DFT results

monoclinic Ta2PtSe6 in C2/m, No. 12 was studied in r²SCAN+rVV10, where its volume of the unit cell equals 401.2 Å³, its number of atoms in the cell equals 18 and its volume per atom equals 22.29 Å³.

RuTaO5 in P2/c was studied in r²SCAN+rVV10, where its volume of the unit cell equals 311.9 Å³, its number of atoms in the cell equals 28 and its volume per atom equals 11.14 Å³.

Within DFT (r2SCAN), rhombohedral Sc3Co2 in R-3, No. 148 is found to have a volume of the unit cell (hexagonal axes, 45 atoms) of 801.9 Å³.

cubic Ba2ZrTaO6 in Fm-3m, No. 225 was studied in DFT (LDA), where its volume of the unit cell equals 547.4 Å³ and its number of formula units Z equals 4.